{"compound": "Cs₂MgZnAs₂", "space_group": "Ibam", "method": "HSE", "calculated band gap [eV]": 1.26}
{"compound": "schmitterite (UTeO5)", "space_group": "Pbcm", "method": "r2SCAN+rVV10 shifted to the HSE06 gap", "onset of direct absorption at 1 per μm [eV]": 3.97, "calculated onset above band gap [eV]": 0.12, "onset of direct absorption at 10 per μm [eV]": 4.06, "direct absorption at 589 nm [per μm]": 0.00, "efficiency of an ideal solar cell 0.5 μm thick by direct absorption [%]": 0.0}
{"compound": "MnPdO₆", "space_group": "P1", "method": "r2SCAN+rVV10", "electrons per atom (filled shells, Mn 3d)": 4.8, "band centre from the valence band top (filled shells, Mn 3d) [eV]": -3.51, "electrons per atom (filled shells, Pd 4d)": 7.7, "band centre from the valence band top (filled shells, Pd 4d) [eV]": -4.01, "electrons per atom (filled shells, O 2p)": 4.5, "band centre from the valence band top (filled shells, O 2p) [eV]": -2.75}
{"compound": "Mg₃Au₂Ga₄", "space_group": "C2/m", "method": "r²SCAN", "elastic constant (C44) [GPa]": 26.0, "elastic constant (C55) [GPa]": 34.3, "elastic constant (C66) [GPa]": 31.0, "elastic constant (C15) [GPa]": -12.4, "elastic constant (C25) [GPa]": -9.4, "elastic constant (C35) [GPa]": -15.4}
{"compound": "Rb₄La₃BiS₈", "space_group": "R3̄m", "method": "r2SCAN+rVV10", "field gradient Vzz (La) [×10²¹ V/m²]": 6.54, "field gradient's asymmetry (La)": 0.05, "quadrupole coupling size (La) [MHz]": 32.6, "highest NQR line (La) [MHz]": 6.98, "field gradient Vzz (Bi) [×10²¹ V/m²]": -4.83, "field gradient's asymmetry (Bi)": 0.00}
{"compound": "Rb₁₂AuU₅Br₃₆", "space_group": "P1̄", "method": "r2SCAN+U", "energy of formation [eV per atom]": -1.71}
{"compound": "C₁₇H₁₃BrN₄O₂S", "space_group": "P1̄", "method": "r2SCAN+rVV10", "electron mass (at 8° from the normal to the bc plane) [m_e]": 4.5, "electron mass (at 5° from b) [m_e]": 20}
{"compound": "In2CrTeO8", "space_group": "Cmmm", "method": "r2SCAN shifted to the HSE06 gap", "calculated onset above band gap [eV]": 0.85, "onset of direct absorption at 10 per μm [eV]": 3.56, "direct absorption at 589 nm [per μm]": 0.00, "efficiency of an ideal solar cell 0.5 μm thick by direct absorption [%]": 2.5}
{"compound": "SrAl2S4", "space_group": "Fddd", "system": "S vacancy, site 32h at 0.0 0.25 0.67", "method": "r2SCAN with HSE06 band edges", "remark": "further charges may be stable", "emission width at 300 K (electron capture at charge +2) [eV]": 0.67}
{"compound": "herderite (CaBe(PO₄)F)", "system": "at 600 K", "method": "r²SCAN", "lattice thermal conductivity within one 100 nm grain (a) [W/(m K)]": 1.5, "lattice thermal conductivity within one 100 nm grain (b) [W/(m K)]": 2.4, "lattice thermal conductivity within one 100 nm grain (c) [W/(m K)]": 2.7}
{"compound": "Sr₂MnMoO₆", "space_group": "P1", "method": "r2SCAN+U", "elastic constant (C24) [GPa]": 0.5, "elastic constant (C25) [GPa]": -5.9, "elastic constant (C26) [GPa]": 1.0, "elastic constant (C34) [GPa]": -10.6, "elastic constant (C35) [GPa]": -3.7, "elastic constant (C36) [GPa]": 6.9}
{"compound": "Ag₂AlBO₄", "space_group": "I4̄", "method": "r2SCAN+SOC", "remark": "The undoped crystal's own electrons and holes change the coefficient by 10 μV/K or more up to 10¹⁸ per cm³ at 900 K, and the second set's often at heavier doping and lower temperature too. Those values hang on the gap, and on giving electrons and holes the same relaxation time. r2SCAN usually makes a gap too narrow. HSE06 gives these bands a gap of 2.44 eV; The holes are so heavy that they may hop rather than move in bands, which the calculation assumes", "undoped conductivity over relaxation time (900 K) [×10¹⁸ per Ω m s]": 0.0083}
{"compound": "Fe₄Te₃S", "space_group": "P4mm", "method": "r2SCAN+rVV10", "bulk modulus [GPa]": 26}
{"compound": "Pd₂TaGa", "space_group": "Fm3̄m", "method": "r²SCAN", "density [g/cm³]": 12.38, "energy above competing phases [meV/atom]": 161, "cohesive energy [eV/atom]": 5.11, "states at Fermi level [per eV per atom]": 0.44}
{"compound": "Cs3In2Br7", "space_group": "I4/mmm", "method": "HSE", "calculated band gap [eV]": 0.00}
{"compound": "Cd4Be3S6Se", "space_group": "R3m", "method": "GGA-PBEsol", "calculated band gap [eV]": 1.38}